First-principles data

## cubic BeS (100)/rhombohedral CdCN2 (01-12)
r2SCAN+rVV10 results
work of separation W_sep: 0.95 J/m2
minimum interfacial distance: 1.64 angstrom
interface dipole (ID): 0.60 eV

## C49 ZrSi2
HSE results
density of states within about 0.2 eV of the Fermi energy: 0.223 states/eV per atom

## BaNi2Ga (R-3m)
r²SCAN results
ratio of absorption cross-section to particle volume for a small sphere suspended in water at wavelengths of 400 to 700 nm: 22 μm²/μm³
ratio of absorption cross-section to particle volume for a small sphere suspended in water at wavelengths of 700 to 1350 nm: 7.2 μm²/μm³

## tetragonal Hf2CoNi9 (P4/mmm)
r²SCAN results
d ln M/d ln V: 0.61
bulk modulus of elasticity: 201 GPa

## B2O3 (Cmcm)
G0W0 from r2SCAN results
lowest direct QP gap from one-shot GW starting from r2SCAN: 9.57 eV
r2SCAN-based G0W0 direct–fundamental gap difference: 0.21 eV

## orthorhombic Re2P (Pnma)
r2SCAN0 results
isotropic shear modulus: 229 GPa
polycrystalline elastic modulus E: 565 GPa
effective isotropic Poisson ratio: 0.233
C11: 774 GPa
C12: 216 GPa
C13: 228 GPa

## tetragonal Sr3Au2In (P4/mmm)
r²SCAN results
Sr 4d partial density of states at the Fermi level per eV per Sr atom: 0.59
Au 5d partial density of states at the Fermi level per eV per Au atom: 0.041
In 5s partial density of states at the Fermi level per eV per In atom: 0.042
In 5p partial density of states at the Fermi level per eV per In atom: 0.71

## trigonal Sc2Ir3Zn (P-3m1)
r²SCAN results
ε′(633 nm): -4.8
imaginary part of the relative permittivity at 633 nm: 17

## rhombohedral NaTiSe2 (R-3m)
r²SCAN results
compression modulus: 52 GPa

## crystalline HfNbN2/HfO2, with 2 O/nm² at the interface
r²SCAN results
remark: a learned potential made the glass; this method failed its lab check
effective workfunction Φ_eff: 3.927 eV

## MgTiNb (Cmme)
r²SCAN results
resistivity × MFP, worst axis: 38.4 ×10⁻¹⁶ Ω m²

## rhombohedral TaS2 (R-3m), -2.4% equibiaxial strain in (0001)
rVV10 results
lowest Γ-point phonon frequency excluding acoustic modes (imaginary reported as negative): 215.9 cm⁻¹

## orthorhombic Ti2Pd8As (Immm)
r²SCAN results
D(EF): 0.34 per eV per atom

## orthorhombic ordered ZnGa0.5Al2.5 (Cmcm)
r²SCAN results
width of the hyperbolic region: 0.00 eV
average imaginary part of the interband relative permittivity (800–2500 nm): 88

## chlorine on an interstitial interface site of a WSi2(110) film on Si(111), 1.95×10¹⁴ atoms/cm²
r²SCAN results
remark: another sort of site lies lower; the contact is strongly strained; a lone dopant may differ; an idealized interface; this method failed its lab check
energy to move the dopant from the silicon interior to the WSi2 interior: 7.30 eV

## tetragonal CeLaCd3Pb3 (P-4m2), +1.2% equibiaxial strain in (100)
r²SCAN results
mean atomic volume: 27.5 A^3/atom

## LaY2In3Te6 (C2/m)
r2SCAN + SOC results
remark: The undoped crystal's own electrons and holes change the coefficient by 10 μV/K or more up to 10¹⁸ per cm³ at 300 K, up to 10¹⁹ at 600 K and up to 10¹⁹ at 900 K, and the second set's often at heavier doping and lower temperature too. Those values hang on the gap, and on giving electrons and holes the same relaxation time. r2SCAN usually makes a gap too narrow. HSE06 gives these bands a gap of 0.28 eV
Seebeck coefficient at zero doping and T = 300 K: 121 uV/K
Seebeck coefficient at zero doping and T = 600 K: 62 uV/K
Seebeck coefficient at zero doping and T = 900 K: 51 uV/K

## rhombohedral FeZr3F15 (R-3c)
r2SCAN+U results
hull distance: 5 meV/atom
crystal density: 4.48 g/cm^3

## monoclinic Ta6Nb5 (C2/m), (40-3) surface plane
r2SCAN+rVV10 results
electron work function: 4.81 eV

## Bi2GeS4 (R-3m), holes
r2SCAN + SOC results
remark: The undoped crystal's own electrons and holes change the coefficient by 10 μV/K or more up to 10¹⁸ per cm³ at 600 K and up to 10¹⁹ at 900 K, and the second set's often at heavier doping and lower temperature too. Those values hang on the gap, and on giving electrons and holes the same relaxation time. r2SCAN usually makes a gap too narrow. HSE06 gives these bands a gap of 0.73 eV
Seebeck coefficient at 900 K and a carrier concentration of 1e+18 cm⁻³: 37 uV/K
Seebeck coefficient at 900 K and a carrier concentration of 1e+19 cm⁻³: 267 uV/K
Seebeck coefficient at 900 K and a carrier concentration of 1e+20 cm⁻³: 355 uV/K
Seebeck coefficient at 900 K and a carrier concentration of 1e+21 cm⁻³: 173 uV/K

## Ag2HgSiSe4 (I-42m)
r²SCAN results
lowest Γ-point phonon frequency excluding acoustic modes (imaginary reported as negative): 15.44 cm⁻¹

## scheelite LiHoF4
r²SCAN results
remark: 4f levels left out
hull distance: 0.0 meV/atom
crystal density: 5.88 g/cm^3
experiment: density 5.7 g/cm³ (scheelite, from lattice constants)

## monoclinic Y7ScO12 (C2/c)
r²SCAN results
αV/3 at 100 K: 2.2 ppm/K
αV/3 at 200 K: 5.5 ppm/K
αV/3 at 300 K: 6.9 ppm/K
αV/3 at 400 K: 7.6 ppm/K
αV/3 at 500 K: 8.0 ppm/K
αV/3 at 700 K: 8.3 ppm/K

## orthorhombic Fe2Si3 (Pbcn)
r²SCAN results
E_f: -0.20 eV/atom